DFT results

At the HSEsol level, LiCa$_{3}$Mg$_{5}$P$_{5}$S (space group P3m1) shows a unit cell volume (45 atoms) of 930.2 Å³.
At the DFT (r2SCAN) level, Al$_{6}$GaSb$_{3}$As$_{4}$ (space group R3m) shows a unit cell volume (hexagonal axes) of 1075 Å³ and a number of atoms in the cell of 42.
At the HSE06+D3 level, SnNb2O6 (space group C2/c) shows a unit cell volume (36 atoms) of 453.2 Å³ and a volume per atom of 12.59 Å³.
According to DFT (PBE), CeRh3 (space group Pm-3m) has a unit cell volume (Z = 1) of 66.92 Å³.
According to DFT (r2SCAN), Be3HgTe4 (space group P-43m) has a unit cell volume (Z = 1) of 204.9 Å³ and a volume per atom of 25.61 Å³.
At the PET-OMat-S+D3(BJ) (machine-learned potential) level, ordered Ga$_{0.5}$In$_{0.5}$P$_{0.75}$As$_{0.25}$ (space group Cmm2) shows a unit cell volume (16 atoms) of 375.3 Å³.
According to r2SCAN+D3, AlI3 (space group P21/c) has a unit cell volume (Z = 4) of 670.2 Å³.
At the DFT (r2SCAN) level, MgZr$_{4}$N$_{6}$ (space group P$\bar{1}$) shows a unit cell volume (22 atoms) of 283.1 Å³.
According to MACE-MPA-0 (machine-learned potential), Pb$_{2}$Hg$_{2}$S$_{3}$Se (space group R3m) has a unit cell volume (hexagonal axes) of 783.7 Å³ and a number of formula units Z of 3.
At the DFT (r2SCAN) level, CuRuSe$_{4}$ (space group P2$_{1}$/c) shows a unit cell volume (Z = 2) of 222.2 Å³.
At the DFT (r2SCAN) level, Cd$_{4}$S$_{2}$SeTe (space group Pm) shows a unit cell volume of 229.3 Å³ and a number of formula units Z of 1.
According to DFT (r2SCAN), HgGeF$_{6}$ (space group P4$_{2}$/m) has a unit cell volume of 194.2 Å³, a number of formula units Z of 2 and a volume per atom of 12.14 Å³.
According to vdW-DF-C09, fluorite-type lanthanum dihydride has a unit cell volume of 175.7 Å³ and a number of formula units Z of 4.
At the rigid-ion Morse (force field) level, MgZnSi$_{2}$O$_{6}$ (space group Cm) shows a unit cell volume of 200.8 Å³ and a number of formula units Z of 2.
According to GFN1-xTB (tight binding), In$_{3}$Al$_{2}$NAs$_{4}$ (space group Imm2) has a unit cell volume (20 atoms) of 433.0 Å³.
According to PET-OMat-S (machine-learned potential), Ni$_{3}$Cu$_{3}$Sn$_{2}$ (space group Pmm2) has a unit cell volume (Z = 1) of 108.7 Å³.
According to DFT (r2SCAN), Ca$_{6}$BiO$_{8}$ (space group Fm$\bar{3}$m) has a unit cell volume of 893.4 Å³ and a number of atoms in the cell of 60.
According to DFT (PBEsol), Pt$_{2}$TeSe (space group P4/mmm) has a unit cell volume of 77.57 Å³ and a number of formula units Z of 1.
According to DFT (PBEsol), Ru2CuAl4 (space group R-3m) has a unit cell volume (hexagonal axes, Z = 3) of 296.8 Å³.
At the DFT (PBEsol) level, MgGeF$_{4}$ (space group Amm2) shows a unit cell volume of 141.1 Å³, a number of atoms in the cell of 12 and a volume per atom of 11.76 Å³.
According to DFT (PBE), Li$_{3}$MnAs$_{2}$ (space group Ibam) has a unit cell volume (24 atoms) of 427.7 Å³.
At the r2SCAN+rVV10 level, BaCd$_{2}$As$_{2}$ (space group P6$_{3}$/mmc) shows a unit cell volume (10 atoms) of 272.4 Å³ and a volume per atom of 27.24 Å³.
According to r2SCANh, LiHf$_{2}$N$_{3}$ (space group C2/m) has a unit cell volume of 271.7 Å³ and a number of formula units Z of 4.
At the DFT (PBEsol) level, ordered SnSb$_{0.5}$As$_{0.5}$ (space group P4/mmm) shows a unit cell volume (4 atoms) of 103.5 Å³ and a volume per atom of 25.88 Å³.